Q: What does HSE06 give for K2WF6 in P42/mnm?
A: The computed direct gap Eg^dir is 2.19 eV.

Task: estimate the r²SCAN result for Cs2RbPuO5 in Immm.
Answer: computed direct gap Eg^dir 1.86 eV and computed Eg^SOC 1.31 eV

Task: estimate the HSE06 result for Am(OH)2Cl in P21/m.
Answer: computed direct gap Eg^dir 3.40 eV

Task: estimate the r²SCAN result for In3S4 in C2/m.
Answer: computed direct gap Eg^dir 2.03 eV

Q: What does HSE06 give for Fe9Ga7O24 in P1?
A: The computed direct gap Eg^dir is 3.36 eV.

Q: What does r²SCAN give for YTiSbO6 in P312?
A: The computed direct gap Eg^dir is 3.53 eV.

Q: What does r²SCAN+rVV10 give for KAgPuSe3 in Cmcm?
A: The computed direct gap Eg^dir is 0.44 eV and the computed Eg^SOC is 0.19 eV.

Q: What does r²SCAN+rVV10 give for CsCmTe2 in P63/mmc?
A: The computed direct gap Eg^dir is 1.68 eV.